Computed values

Fe2CrVO6 (R3), start: HSE06 by G0W0 from HSE06 → bandgap from single-shot GW on top of HSE06 2.17 eV, spin-conserving Eg^dir (G0W0/HSE06) 2.23 eV, energy separation between spin-up and spin-down conduction band minima from one-shot GW on HSE06 1.83 eV, VBM spin splitting (G0W0, HSE06 starting point) 1.80 eV